First-principles data

Task: estimate the PBEsol result for LuYMn4 [#119].
Answer: G 48 GPa and Young's modulus E 124 GPa

Task: estimate the r²SCAN result for Ba4Zn3Al [#25].
Answer: G 10.9 GPa, Young's modulus E 28.2 GPa, Poisson ratio 0.30, crystallographic density Dx 4.54 g/cm³, bulk modulus under hydrostatic loading 23.3 GPa and universal elastic anisotropy (AU) 0.95